Computed values

r2SCAN meta-GGA run on ScInN2 (space group Pmmn), -1% uniaxial strain along [001] finished: largest Sc–ligand distance in the first coordination shell = 2.309 angstrom, mean transverse normal strain = 0.237 %